Calculated properties

Compound, Space group, Theory, Remark, Result
LaKTe2, "R-3m, No. 166", GGA-PBE, -, unit cell volume (hexagonal axes) 476.4 Å³; number of formula units Z 3
Sn4Ti2SrBaO12, "I4mm, No. 107", GGA-PBEsol, -, unit cell volume 520.0 Å³; number of formula units Z 2
delafossite CoCuO2, -, GGA-PBEsol, -, unit cell volume (hexagonal axes) 115.9 Å³; number of formula units Z 3
Ga3InP2As2, "P1, No. 1", GFN1-xTB (tight binding), -, unit cell volume 188.9 Å³; number of formula units Z 1
Pb3S2Se, "P21/m, No. 11", r2SCAN meta-GGA, -, unit cell volume 331.0 Å³; number of atoms in the cell 12
Al6AgCa, "P4/mmm, No. 123", r2SCAN-L, -, unit cell volume 157.3 Å³; number of formula units Z 1; volume per atom 19.66 Å³
cubic perovskite CaCsCl3, -, r2SCAN+rVV10, -, unit cell volume 154.6 Å³; number of atoms in the cell 5
SnSi3CGe3, "Cm, No. 8", PET-OMat-S (machine-learned potential), -, unit cell volume 322.7 Å³; number of formula units Z 2
NaHS, "P21/m, No. 11", r2SCAN meta-GGA, -, unit cell volume (6 atoms) 101.9 Å³; volume per atom 16.98 Å³
ZnZr2, I4/mmm, GGA-PBE, -, unit cell volume (Z = 2) 122.5 Å³; volume per atom 20.42 Å³
Pt4KCsSe6, "R3m, No. 160", GGA-PBEsol, -, unit cell volume (hexagonal axes) 960.8 Å³; number of atoms in the cell 36; volume per atom 26.69 Å³
MoZrHf2N2, "Amm2, No. 38", PET-OMat-S (machine-learned potential), -, unit cell volume 177.5 Å³; number of formula units Z 2
Sr3As4, Fdd2, SevenNet-l3i5 (machine-learned potential), -, unit cell volume 1639 Å³; number of atoms in the cell 56
B2 ScAl, Pm-3m, HSE06 hybrid DFT, -, unit cell volume 38.21 Å³; number of formula units Z 1
AlCuNiIr, "F-43m, No. 216", HSE06 hybrid DFT, -, unit cell volume 197.8 Å³; number of formula units Z 4; volume per atom 12.36 Å³
Sc2AsBi, "R-3m, No. 166", GGA-PBEsol, -, "unit cell volume (hexagonal axes, 12 atoms) 274.0 Å³"
Ca4BiTe2Br, Cccm, PET-MAD-S 1.6+D3(BJ) (machine-learned potential), -, unit cell volume 1008 Å³; number of atoms in the cell 32
elpasolite LaLiCs2Cl6, -, PET-OMAD-S (machine-learned potential), -, unit cell volume 1190 Å³; number of atoms in the cell 40
Al2B2P3As, "P3m1, No. 156", OFR2, -, unit cell volume (Z = 1) 131.3 Å³
Ni4RhCoLu6, "I4/mmm, No. 139", HSE06 hybrid DFT, doubtful, unit cell volume (24 atoms) 452.5 Å³
Au4LaLi3, "C2/m, No. 12", PET-MAD-S 1.6 (machine-learned potential), -, unit cell volume (Z = 2) 298.6 Å³
GeAsSe, "C2/m, No. 12", rev-vdW-DF2, -, unit cell volume (Z = 4) 300.0 Å³
Na2LiIrBr6, P-3m1, GGA-PBEsol, -, unit cell volume 287.3 Å³; number of formula units Z 1; volume per atom 28.73 Å³
Na2UO4, P4/mmm, r2SCAN+rVV10, -, unit cell volume (14 atoms) 236.7 Å³